Calculated properties

## Cr1 O4 Zn1 (space group No. 12)
DFT-r2SCAN results
remark: has imaginary modes
min. phonon freq. (imag. as negative): -29 1/cm
max. phonon frequency: 1068 1/cm
highest long-wavelength LO phonon frequency ω_LO: 1068 1/cm